compound  symmetry  method  calculated minimum vertical gap between the valence and conduction bands [eV]  calculated band gap with SOC [eV]
C$_5$H$_{18}$B$_9$N  P-1  HSE  3.69  3.69